First-principles data

Q: What does AM05 give for GaInN4SnZn (Amm2, #38) (Cm chemical order, 50% hetero-pairs) (remark: doubtful: it includes the strain energy of another functional's geometry)?
A: The energy relative to the Pm order is 18.36 meV/atom.